Simulation summary

According to r2SCAN+rVV10, monolayer h-BN on Ru(0001) has a unrelaxed work of separation of 0.446 J/m², a spacing of 3.379 Å, a work function of the contact of 5.067 eV and a change of vacuum level on adding the sheet of -1.020 eV.
At the r2SCAN+rVV10 level, monolayer antimonene on Ru(0001) shows a unrelaxed work of separation of 1.90 J/m², a spacing of 2.41 Å, a work function of the contact of 5.12 eV and a change of vacuum level on adding the sheet of -0.690 eV.
At the r2SCAN+rVV10 level, the CoSi2(110)–1L-GaSe interface shows a unrelaxed work of separation of 0.388 J/m², a spacing of 2.95 Å, a work function of the contact of 5.02 eV and a change of vacuum level on adding the sheet of -0.688 eV.
At the r2SCAN+rVV10 level, the Ru(0001)–1L-WSSe (Se side down) interface shows a unrelaxed work of separation of 1.191 J/m², a spacing of 2.482 Å, a work function of the contact of 5.163 eV and a change of vacuum level on adding the sheet of -0.203 eV.
According to r2SCAN+rVV10, the AuIn2(111)–1L-PtSe2 interface has a unrelaxed work of separation of 0.616 J/m², a spacing of 2.552 Å, a work function of the contact of 4.221 eV and a change of vacuum level on adding the sheet of 0.626 eV.
At the r2SCAN+rVV10 level, monolayer GaSe on Mo(100) (remark: the sheet didn't stay whole) shows a unrelaxed work of separation of 4.780 J/m², a spacing of 1.744 Å, a work function of the contact of 3.909 eV and a change of vacuum level on adding the sheet of 1.149 eV.
At the r2SCAN+rVV10 level, the 1T-TaSe2–1L-arsenene interface shows a unrelaxed work of separation of 0.288 J/m², a spacing of 3.28 Å and a work function of the contact of 4.84 eV.
According to r2SCAN+rVV10, monolayer BiOBr on Bi(0001) has a unrelaxed work of separation of 0.272 J/m², a spacing of 3.097 Å, a work function of the contact of 4.064 eV and a change of vacuum level on adding the sheet of 0.435 eV.